First-principles data

KPbPS4 in Pnma; r2SCAN+rVV10; bulk modulus 24 GPa
Rb3TmY2Se6 in C2/m; r2SCAN+rVV10; electron mass (along b) 0.47 m_e; electron mass (along a) 0.47 m_e; electron mass (normal to the ab plane) 0.69 m_e